{"compound": "AlZnSr2", "space_group": "R3m", "method": "r2SCAN", "remark": "the magnetic order is undecided", "magnetic moment [μB per formula unit]": 0.18}
{"compound": "rock-salt potassium bromide", "method": "r2SCAN+rVV10", "magnetic moment [μB per formula unit]": 0.00}
{"compound": "MoMg3Cs2F12", "space_group": "C2/m", "method": "r2SCAN+U", "magnetic moment [μB per formula unit]": 2.00}
{"compound": "ThTa2O7", "space_group": "C2/m", "method": "r2SCAN", "magnetic moment [μB per formula unit]": 0.00}